crystal & space group & method & result \\
\hline
tetragonal Cs$_2$(N$_3$)Br & P4/mbm, tetragonal & r2SCAN+rVV10 & avg. on-site spring constant k of Cs 32 N/m; avg. on-site spring constant k of N 668 N/m; avg. on-site spring constant k of Br 25 N/m \\
orthorhombic MgGaF$_5$ & P2$_1$2$_1$2$_1$, orthorhombic & DFT (r2SCAN) & avg. on-site spring constant k of Mg 184 N/m; avg. on-site spring constant k of Ga 376 N/m; avg. on-site spring constant k of F 146 N/m \\
orthorhombic NaYSiO$_4$ & Pnma, orthorhombic & DFT (r2SCAN) & avg. on-site spring constant k of Na 64 N/m; avg. on-site spring constant k of Y 251 N/m; avg. on-site spring constant k of Si 727 N/m; avg. on-site spring constant k of O 272 N/m \\
Fe(C3H6O)2(SCN)2 & P-1 & r2SCAN+rVV10 & avg. on-site spring constant k of N 617 N/m; avg. on-site spring constant k of H 222 N/m; avg. on-site spring constant k of Fe 126 N/m; avg. on-site spring constant k of C 809 N/m; avg. on-site spring constant k of O 455 N/m; avg. on-site spring constant k of S 220 N/m \\
orthorhombic CsEuSiS$_4$ & P2$_1$2$_1$2$_1$, orthorhombic & r2SCAN+rVV10 & avg. on-site spring constant k of Cs 27 N/m; avg. on-site spring constant k of Eu 108 N/m; avg. on-site spring constant k of Si 295 N/m; avg. on-site spring constant k of S 129 N/m \\
monoclinic Ca$_2$TeO$_5$ & C2/c, monoclinic & DFT (r2SCAN) & avg. on-site spring constant k of Ca 132 N/m; avg. on-site spring constant k of Te 745 N/m; avg. on-site spring constant k of O 217 N/m \\
monoclinic NiSiO$_3$ & C2/c, monoclinic & r2SCAN+U & avg. on-site spring constant k of Ni 201 N/m; avg. on-site spring constant k of Si 735 N/m; avg. on-site spring constant k of O 337 N/m \\
MgGaAlO4 & P4122 & DFT (r2SCAN) & avg. on-site spring constant k of Mg 228 N/m; avg. on-site spring constant k of Ga 341 N/m; avg. on-site spring constant k of Al 328 N/m; avg. on-site spring constant k of O 267 N/m \\
monoclinic CuZn(OH)$_3$Cl & P2$_1$/m, monoclinic & r2SCAN+rVV10 & avg. on-site spring constant k of Cu 234 N/m; avg. on-site spring constant k of Zn 138 N/m; avg. on-site spring constant k of O 406 N/m; avg. on-site spring constant k of H 270 N/m; avg. on-site spring constant k of Cl 49 N/m \\
Li3CrO4 & P212121 & r2SCAN+U & avg. on-site spring constant k of Li 72 N/m; avg. on-site spring constant k of Cr 733 N/m; avg. on-site spring constant k of O 232 N/m \\
monoclinic Ba$_3$CrSn$_2$O$_9$ & C2/m, monoclinic & r2SCAN+U & avg. on-site spring constant k of Ba 126 N/m; avg. on-site spring constant k of Cr 296 N/m; avg. on-site spring constant k of Sn 394 N/m; avg. on-site spring constant k of O 161 N/m \\
orthorhombic NaLiTe & Pnma, orthorhombic & r2SCAN+rVV10 & avg. on-site spring constant k of Na 27 N/m; avg. on-site spring constant k of Li 36 N/m; avg. on-site spring constant k of Te 63 N/m \\